Computed values

LiScAgIn (F-43m) by r2SCAN → ωp 1.10 eV, square root of the mean-square Fermi velocity 2.41 ×10⁵ m/s, ρ·λ 102 ×10⁻¹⁶ Ω m²
Ru3 Si2 V1 (P4/mmm, No. 123) by r2SCAN → ωp 4.28 eV, square root of the mean-square Fermi velocity 4.91 ×10⁵ m/s, ρ·λ 15.9 ×10⁻¹⁶ Ω m², ωp,min 2.27 eV, max. plasma freq. 4.99 eV, resistivity scaling figure of merit ρλ for the best axis 11.7 ×10⁻¹⁶ Ω m²
Ir4 Rh5 (I4/mmm, No. 139) by r2SCAN → ωp 7.81 eV, square root of the mean-square Fermi velocity 5.68 ×10⁵ m/s, ρ·λ 4.95 ×10⁻¹⁶ Ω m², ωp,min 7.77 eV, max. plasma freq. 7.89 eV, resistivity scaling figure of merit ρλ for the best axis 4.72 ×10⁻¹⁶ Ω m²
As1 Ba2 Ge1 Sb1 (P2_1/m, No. 11) by r²SCAN+rVV10 → ωp 0.99 eV, square root of the mean-square Fermi velocity 3.53 ×10⁵ m/s, ρ·λ 183 ×10⁻¹⁶ Ω m², ωp,min 0.65 eV, max. plasma freq. 1.40 eV, resistivity scaling figure of merit ρλ for the best axis 102 ×10⁻¹⁶ Ω m²
Ir3 Mo2 Zn1 (P4/mmm, No. 123) by r2SCAN → ωp 6.42 eV, square root of the mean-square Fermi velocity 6.79 ×10⁵ m/s, ρ·λ 8.64 ×10⁻¹⁶ Ω m², ωp,min 5.24 eV, max. plasma freq. 6.93 eV, resistivity scaling figure of merit ρλ for the best axis 7.37 ×10⁻¹⁶ Ω m²
Co1 Mg1 Rh1 Zr1 (F-43m, No. 216) by r2SCAN → ωp 3.97 eV, square root of the mean-square Fermi velocity 4.87 ×10⁵ m/s, ρ·λ 16.3 ×10⁻¹⁶ Ω m²
Au5 Pd6 Pt1 (Cmmm, No. 65) by r2SCAN → ωp 4.70 eV, square root of the mean-square Fermi velocity 3.94 ×10⁵ m/s, ρ·λ 10.6 ×10⁻¹⁶ Ω m², ωp,min 4.20 eV, max. plasma freq. 5.07 eV, resistivity scaling figure of merit ρλ for the best axis 9.38 ×10⁻¹⁶ Ω m²
Ag3 La3 Zn8 (Immm, No. 71) by r2SCAN → ωp 3.40 eV, square root of the mean-square Fermi velocity 4.01 ×10⁵ m/s, ρ·λ 18.7 ×10⁻¹⁶ Ω m², ωp,min 2.45 eV, max. plasma freq. 4.27 eV, resistivity scaling figure of merit ρλ for the best axis 12.5 ×10⁻¹⁶ Ω m²
Al2 B2 Co5 Si1 (P4/mbm, No. 127) by r2SCAN → ωp 3.08 eV, square root of the mean-square Fermi velocity 3.47 ×10⁵ m/s, ρ·λ 19.4 ×10⁻¹⁶ Ω m², ωp,min 2.26 eV, max. plasma freq. 4.27 eV, resistivity scaling figure of merit ρλ for the best axis 11.1 ×10⁻¹⁶ Ω m²
ZrTi2 (Cmcm) by r2SCAN → ωp 3.36 eV, square root of the mean-square Fermi velocity 3.20 ×10⁵ m/s, ρ·λ 14.7 ×10⁻¹⁶ Ω m², ωp,min 2.72 eV, max. plasma freq. 3.78 eV, resistivity scaling figure of merit ρλ for the best axis 10.6 ×10⁻¹⁶ Ω m²
Al3 Mo1 Zr4 (P4/mmm, No. 123) by r2SCAN → ωp 2.17 eV, square root of the mean-square Fermi velocity 2.48 ×10⁵ m/s, ρ·λ 28.7 ×10⁻¹⁶ Ω m², ωp,min 1.45 eV, max. plasma freq. 2.45 eV, resistivity scaling figure of merit ρλ for the best axis 22.3 ×10⁻¹⁶ Ω m²
Nb2VGe2 (P4/mbm) by r2SCAN → ωp 2.89 eV, square root of the mean-square Fermi velocity 3.60 ×10⁵ m/s, ρ·λ 22.5 ×10⁻¹⁶ Ω m², ωp,min 2.81 eV, max. plasma freq. 3.04 eV, resistivity scaling figure of merit ρλ for the best axis 19.3 ×10⁻¹⁶ Ω m²
Li2 Pa1 Pt2 (R-3m, No. 166) by r2SCAN → ωp 4.08 eV, square root of the mean-square Fermi velocity 4.13 ×10⁵ m/s, ρ·λ 13.2 ×10⁻¹⁶ Ω m², ωp,min 3.71 eV, max. plasma freq. 4.25 eV, resistivity scaling figure of merit ρλ for the best axis 12.1 ×10⁻¹⁶ Ω m²
P1 Ru2 V1 (Cmcm, No. 63) by r2SCAN → ωp 2.51 eV, square root of the mean-square Fermi velocity 2.27 ×10⁵ m/s, ρ·λ 20.7 ×10⁻¹⁶ Ω m², ωp,min 1.63 eV, max. plasma freq. 3.41 eV, resistivity scaling figure of merit ρλ for the best axis 12.6 ×10⁻¹⁶ Ω m²
La2Mg4RuAg (Amm2) by r2SCAN → ωp 3.06 eV, square root of the mean-square Fermi velocity 3.46 ×10⁵ m/s, ρ·λ 20.0 ×10⁻¹⁶ Ω m², ωp,min 2.20 eV, max. plasma freq. 3.82 eV, resistivity scaling figure of merit ρλ for the best axis 13.3 ×10⁻¹⁶ Ω m²
Al3 La2 Zn2 (C2/m, No. 12) by r2SCAN → ωp 3.53 eV, square root of the mean-square Fermi velocity 4.92 ×10⁵ m/s, ρ·λ 21.0 ×10⁻¹⁶ Ω m², ωp,min 3.23 eV, max. plasma freq. 3.71 eV, resistivity scaling figure of merit ρλ for the best axis 18.9 ×10⁻¹⁶ Ω m²
TiRhPtAl (I-4m2) by r2SCAN → ωp 2.89 eV, square root of the mean-square Fermi velocity 4.69 ×10⁵ m/s, ρ·λ 29.6 ×10⁻¹⁶ Ω m², ωp,min 2.15 eV, max. plasma freq. 3.96 eV, resistivity scaling figure of merit ρλ for the best axis 17.8 ×10⁻¹⁶ Ω m²
Mg1 Pd2 Te1 (P4/mmm, No. 123) by r2SCAN → ωp 6.05 eV, square root of the mean-square Fermi velocity 9.06 ×10⁵ m/s, ρ·λ 12.5 ×10⁻¹⁶ Ω m², ωp,min 5.59 eV, max. plasma freq. 6.88 eV, resistivity scaling figure of merit ρλ for the best axis 9.93 ×10⁻¹⁶ Ω m²
B2 W3 (P4/mbm, No. 127) by r2SCAN → ωp 6.05 eV, square root of the mean-square Fermi velocity 6.32 ×10⁵ m/s, ρ·λ 9.26 ×10⁻¹⁶ Ω m², ωp,min 5.49 eV, max. plasma freq. 6.31 eV, resistivity scaling figure of merit ρλ for the best axis 8.89 ×10⁻¹⁶ Ω m²
Hg5 Pd2 (P4/mbm, No. 127) by r2SCAN → ωp 5.29 eV, square root of the mean-square Fermi velocity 7.04 ×10⁵ m/s, ρ·λ 13.8 ×10⁻¹⁶ Ω m², ωp,min 5.28 eV, max. plasma freq. 5.29 eV, resistivity scaling figure of merit ρλ for the best axis 12.2 ×10⁻¹⁶ Ω m²
In3 Pt1 Sn2 Y3 (P-62m, No. 189) by r2SCAN → ωp 3.42 eV, square root of the mean-square Fermi velocity 4.76 ×10⁵ m/s, ρ·λ 21.7 ×10⁻¹⁶ Ω m², ωp,min 2.99 eV, max. plasma freq. 3.61 eV, resistivity scaling figure of merit ρλ for the best axis 20.0 ×10⁻¹⁶ Ω m²
Ag1 Ba2 Ga3 Pt4 (P-4m2, No. 115) by r2SCAN → ωp 4.19 eV, square root of the mean-square Fermi velocity 5.76 ×10⁵ m/s, ρ·λ 17.2 ×10⁻¹⁶ Ω m², ωp,min 2.80 eV, max. plasma freq. 4.74 eV, resistivity scaling figure of merit ρλ for the best axis 13.6 ×10⁻¹⁶ Ω m²
La2Cu5Zn (Cmcm) by r2SCAN → ωp 3.35 eV, square root of the mean-square Fermi velocity 3.79 ×10⁵ m/s, ρ·λ 17.5 ×10⁻¹⁶ Ω m², ωp,min 2.45 eV, max. plasma freq. 3.99 eV, resistivity scaling figure of merit ρλ for the best axis 12.6 ×10⁻¹⁶ Ω m²
Al1 Ni2 Y1 (Pmma, No. 51) by r2SCAN → ωp 4.03 eV, square root of the mean-square Fermi velocity 4.46 ×10⁵ m/s, ρ·λ 14.3 ×10⁻¹⁶ Ω m², ωp,min 3.60 eV, max. plasma freq. 4.65 eV, resistivity scaling figure of merit ρλ for the best axis 10.7 ×10⁻¹⁶ Ω m²
Nb6 Rh1 Ti2 (C2/m, No. 12) by r2SCAN → ωp 4.07 eV, square root of the mean-square Fermi velocity 3.04 ×10⁵ m/s, ρ·λ 9.92 ×10⁻¹⁶ Ω m², ωp,min 3.82 eV, max. plasma freq. 4.39 eV, resistivity scaling figure of merit ρλ for the best axis 8.79 ×10⁻¹⁶ Ω m²
Ag1 Ba1 Ge1 Sr1 (F-43m, No. 216) by r2SCAN → ωp 3.60 eV, square root of the mean-square Fermi velocity 4.44 ×10⁵ m/s, ρ·λ 21.3 ×10⁻¹⁶ Ω m²
Al2 Mn1 Ti3 (Cmmm, No. 65) by r2SCAN → ωp 2.00 eV, square root of the mean-square Fermi velocity 2.28 ×10⁵ m/s, ρ·λ 30.6 ×10⁻¹⁶ Ω m², ωp,min 1.71 eV, max. plasma freq. 2.24 eV, resistivity scaling figure of merit ρλ for the best axis 24.3 ×10⁻¹⁶ Ω m²
CrTa3S6 (P6322) by r2SCAN → ωp 1.13 eV, square root of the mean-square Fermi velocity 2.29 ×10⁵ m/s, ρ·λ 101 ×10⁻¹⁶ Ω m², ωp,min 1.05 eV, max. plasma freq. 1.28 eV, resistivity scaling figure of merit ρλ for the best axis 80.6 ×10⁻¹⁶ Ω m²
As1 Ba2 Ge1 P1 (P2_1/m, No. 11) by r²SCAN+rVV10 → ωp 2.61 eV, square root of the mean-square Fermi velocity 5.12 ×10⁵ m/s, ρ·λ 41.0 ×10⁻¹⁶ Ω m², ωp,min 0.90 eV, max. plasma freq. 4.19 eV, resistivity scaling figure of merit ρλ for the best axis 17.1 ×10⁻¹⁶ Ω m²
MnRh4ZnGa2 (P4/mmm) by r2SCAN → ωp 4.24 eV, square root of the mean-square Fermi velocity 5.01 ×10⁵ m/s, ρ·λ 14.5 ×10⁻¹⁶ Ω m², ωp,min 4.04 eV, max. plasma freq. 4.33 eV, resistivity scaling figure of merit ρλ for the best axis 14.0 ×10⁻¹⁶ Ω m²
Ca2Ni4AlGe3 (P-4m2) by r2SCAN → ωp 4.59 eV, square root of the mean-square Fermi velocity 4.72 ×10⁵ m/s, ρ·λ 11.3 ×10⁻¹⁶ Ω m², ωp,min 3.70 eV, max. plasma freq. 4.98 eV, resistivity scaling figure of merit ρλ for the best axis 9.29 ×10⁻¹⁶ Ω m²
Ba3 Fe2 O9 Y1 (P-3m1, No. 164) by r²SCAN+U → ωp 2.07 eV, square root of the mean-square Fermi velocity 3.76 ×10⁵ m/s, ρ·λ 44.4 ×10⁻¹⁶ Ω m², ωp,min 2.06 eV, max. plasma freq. 2.07 eV, resistivity scaling figure of merit ρλ for the best axis 43.9 ×10⁻¹⁶ Ω m²